{"compound": "YSc₄In₅", "space_group": "P4/mmm", "method": "r2SCAN", "shear modulus [GPa]": 31.8, "tensile modulus [GPa]": 82.8, "ν": 0.30, "ρ [g cm⁻³]": 6.07, "bulk modulus [GPa]": 69.3, "AU": 3.0}
{"compound": "Sr5Ni2Bi", "space_group": "I4/mcm", "method": "r2SCAN", "shear modulus [GPa]": 13.6, "tensile modulus [GPa]": 35.2, "ν": 0.29, "ρ [g cm⁻³]": 4.78, "bulk modulus [GPa]": 28.2, "AU": 0.45}
{"compound": "ZrCoSi", "space_group": "Pnma", "method": "r2SCAN", "shear modulus [GPa]": 96, "tensile modulus [GPa]": 241}
{"compound": "BaLa₈CoSi₆O₂₆", "space_group": "P3", "method": "r2SCAN+U", "shear modulus [GPa]": 48, "tensile modulus [GPa]": 127}